Calculations on vanadium gallium nitride (V₆Ga₂N) in I4/mmm with r²SCAN yield a plasma frequency of 2.19 eV, a rms Fermi velocity of 2.02 ×10⁵ m/s, a resistivity times mean free path of 21.8 ×10⁻¹⁶ Ω m², a lowest plasma frequency of 1.97 eV, a highest plasma frequency of 2.30 eV and a resistivity times mean free path along best axis of 20.0 ×10⁻¹⁶ Ω m².
Calculations on platinum tin sulfide (Pt₂SnS₆) in C2/m with r2SCAN+rVV10 shifted to the HSE06 gap yield a refractive index at 589 nm (at 20° from a) of 3.33, a refractive index at 589 nm (at 44° from c) of 3.77 and a refractive index at 589 nm (along b) of 4.00.
With r2SCAN+rVV10 shifted to the HSE06 gap, we obtain for Ga2S3 in Cm a refractive index at 589 nm (along b) of 2.33, a refractive index at 589 nm (at 7° from a) of 2.35 and a refractive index at 589 nm (nearly perpendicular to the ab plane) of 2.40.
With r²SCAN, we obtain for CaCu5-type GdFe5 in P6/mmm a field gradient Vzz (Gd) of 14.4 ×10²¹ V/m², a field gradient's asymmetry (Gd) of 0.00, a quadrupole coupling size (Gd) of 441 MHz and a highest NQR line (Gd) of 221 MHz.
Calculations on Cs3US4 in P2/c with HSE yield a theoretical least direct gap of 2.47 eV.
With r²SCAN, we obtain for intermetallic RuPd₂Al₃ in P4/mmm a lattice constant a of 3.071 Å, a lattice constant c of 8.794 Å, a density of 7.905 g/cm³, a mean distance to the nearest neighbour of 2.588 Å and a mean distance from Ru to its 8 nearest neighbours of 2.568 Å.
With r²SCAN, we obtain for HfPd6Al in P4/mmm an elastic constant (C11) of 248 GPa, an elastic constant (C12) of 164 GPa, an elastic constant (C13) of 154 GPa, an elastic constant (C33) of 246 GPa, an elastic constant (C44) of 106 GPa and an elastic constant (C66) of 99.4 GPa.
Calculations on barium protactinium bromide (Ba₂PaBr₈) in C2/m with r2SCAN+rVV10 yield an electron density of states mass of 5.2 m_e, an effective density of conduction states at 300 K of 3e+20 per cm³, a distance to the next conduction band of its spin of 0.10 eV, a distance to the conduction bottom of the other spin of 0.56 eV, a hole density of states mass of 17 m_e and an effective density of valence states at 300 K of 1.8e+21 per cm³.
Calculations on Al₀.₆₆Mg₀.₂₃Si₀.₁₁Ox glass with HSE (remark: a learned potential made the glass) yield a theoretical gap with tail states of 5.11 eV.
With r2SCAN+rVV10, we obtain for H1 Rb1 Se1 in P2₁/m a volume of 28 Å³ per atom.
With r²SCAN, we obtain for intermetallic LaMg₂Cu in Cmcm a shear modulus of 27.3 GPa, a Young's modulus of 69.1 GPa, a Poisson ratio of 0.26, a density of 4.45 g/cm³, a hydrostatic bulk modulus of 48.5 GPa and a universal anisotropy index of 0.71.
Calculations on a film of crystalline V₃WN₄ on HfO₂, with 7 O/nm² at the interface with r2SCAN with HSE06 band edges (remark: a learned potential made the glass; doubtful) yield a hole barrier of 2.49 eV.
With r2SCAN+rVV10, we obtain for C₁₃H₁₂ClCuN₉S in Cmc2₁ an effective density of valence states at 300 K of 4.8e+20 per cm³, a distance to the next valence band of its spin of 0.00 eV and a distance to the valence top of the other spin of 0.10 eV.
Calculations on Hg2 Pb1 Se1 Te2 in P3m1 (with the lattice vectors of PbCd₂SeTe₂) with HSE yield a theoretical smallest direct gap of 0.690 eV.
Calculations on intermetallic ScCo₂Zn in Cmcm with r²SCAN yield a shear modulus of 41.3 GPa, a Young's modulus of 110 GPa, a Poisson ratio of 0.34, a density of 6.88 g/cm³, a hydrostatic bulk modulus of 110 GPa and a universal anisotropy index of 1.8.
With r2SCAN+rVV10, we obtain for C₃H₇NO₂S in P2₁/c a quadrupole coupling size (S) of 42.6 MHz and a highest NQR line (S) of 22.6 MHz.